First-principles data

Formula & Space group & Theory & Reflectance at 450 nm [%] & Reflectance at 550 nm [%] & Reflectance at 633 nm [%] & Reflectance at 650 nm [%] \\
\hline
NiPt$_3$ intermetallic & Pmmm & DFT-r2SCAN & 67 & 73 & 73 & 73 \\
HfMnRh2 & Fm-3m & DFT-r2SCAN & 45 & 44 & 47 & 47 \\